Computed values

Calculations on InZnAgLi in F-43m with r2SCAN+SOC yield a unit cell volume of 271.6 Å³ and a number of formula units Z of 4.

Calculations on Ag3Ni in P4/mmm with OFR2 yield a cell volume (Z = 1) of 60.37 Å³.

With rVV10, we obtain for MoVO5 in P4/n a conventional cell volume of 186.5 Å³ and a number of formula units Z of 2.

Calculations on GeBi2Sb2Te7 in P-3m1 with rev-vdW-DF2 yield a cell volume of 388.9 Å³ and a number of formula units Z of 1.

Calculations on Cu5AgPt4 in Pmmm with DFT-HSE06 yield a conventional cell volume (10 atoms) of 138.7 Å³ and a volume per atom of 13.87 Å³.

With DFT-r2SCAN, we obtain for Ca2Pt2Sn in C2/c a unit cell volume (20 atoms) of 452.0 Å³.

Calculations on BiLiS2 in R-3m with DFT-PBEsol yield a volume of the unit cell (hexagonal axes) of 249.2 Å³ and a number of formula units Z of 3.

Calculations on monoclinic TaBiBa2O6 with MACE-MPA-0+D3(BJ) (machine-learned potential) yield a unit-cell volume of 320.6 Å³, a number of atoms in the cell of 20 and a volume per atom of 16.03 Å³.

With DFT-r2SCAN, we obtain for Pb4MgSe2Te3 in R3m a cell volume V (hexagonal axes) of 926.8 Å³ and a number of formula units Z of 3.

Calculations on cubic perovskite BaSiO3 with r2SCAN+rVV10 yield a cell volume V (Z = 1) of 54.05 Å³ and a volume per atom of 10.81 Å³.

With vdW-DF3-opt1, we obtain for Sn4Pb4S2TeSe5 in Pm a unit cell volume of 442.6 Å³ and a number of atoms in the cell of 16.

With r2SCAN+D4, we obtain for Mo3Ta2Te10 in C2/m a volume of the conventional unit cell of 794.4 Å³ and a number of atoms in the cell of 30.

Calculations on CaH2 in Fm-3m with DFT (LDA) yield a cell volume V (12 atoms) of 149.1 Å³ and a volume per atom of 12.43 Å³.

Calculations on ErB3H12 in Fm-3c with DFT-r2SCAN yield a cell volume V (128 atoms) of 1284 Å³.

With DFT-r2SCAN, we obtain for Na2BiNbO6 in R3 a conventional cell volume (hexagonal axes) of 408.6 Å³, a number of formula units Z of 3 and a volume per atom of 13.62 Å³.

Calculations on Al4As3Sb in R3m with DFT-HSE06 yield a cell volume (hexagonal axes) of 587.1 Å³ and a number of formula units Z of 3.